Computed values

[r2SCAN+rVV10] RbAlSi2Te6 (P1) (remark: without LO-TO splitting): maximum zone-center phonon frequency (no LO-TO splitting) = 381 cm⁻¹
[r2SCAN] K5Nb4SbO15 (Cm): ΔE_f = -2.57 eV atom⁻¹
[r2SCAN+U] Rb7Fe2F11 (I4/mmm): volume per atom = 19.1 Å3/atom
[PBE] cesium hexabromobismuthate(III) (P2_1/c): mass density = 3.83 g cm⁻³, signed distance to the hull of all other phases (positive above) = -7 meV atom⁻¹, E_coh per atom = 2.74 eV atom⁻¹